{"compound": "α-quartz GeO2", "space_group": "P3121", "method": "MACE-MPA-0 (machine-learned potential)", "conventional cell volume (9 atoms) [Å³]": 129.3}
{"compound": "Cs2LiP7", "space_group": "P1", "method": "r2SCAN", "conventional cell volume [Å³]": 324.7, "number of atoms in the cell": 10}
{"compound": "Sn4Se7S", "space_group": "P3m1", "method": "r2SCAN+rVV10", "conventional cell volume [Å³]": 311.3, "number of formula units Z": 1}
{"compound": "hcp TcH", "method": "r2SCAN", "conventional cell volume (Z = 2) [Å³]": 31.88}
{"compound": "MgScCu2Ag2", "space_group": "Imm2", "method": "HSE06", "conventional cell volume [Å³]": 206.1, "number of formula units Z": 2}
{"compound": "L12 NbRh3", "method": "PBEsol", "conventional cell volume [Å³]": 56.84, "number of formula units Z": 1}
{"compound": "Ag6Cu", "space_group": "R-3m", "method": "PET-MAD-S 1.6 (machine-learned potential)", "conventional cell volume (hexagonal axes, Z = 3) [Å³]": 349.2}
{"compound": "AlB2-type TaB2", "space_group": "P6/mmm", "method": "BEEF-vdW", "conventional cell volume (Z = 1) [Å³]": 27.68, "volume per atom [Å³]": 9.227}
{"compound": "Mn2GeSe5", "space_group": "P-3m1", "method": "r2SCAN+rVV10", "conventional cell volume (Z = 1) [Å³]": 187.0}
{"compound": "Ti2Ru3P2", "space_group": "R3m", "method": "HSE06", "conventional cell volume (hexagonal axes, Z = 3) [Å³]": 291.8}
{"compound": "Nb2MoNi", "space_group": "P4/mmm", "method": "r2SCAN", "conventional cell volume [Å³]": 62.11, "number of formula units Z": 1}
{"compound": "LiCoVSiO6", "space_group": "C2", "method": "r2SCAN+U", "conventional cell volume (40 atoms) [Å³]": 452.0, "volume per atom [Å³]": 11.30}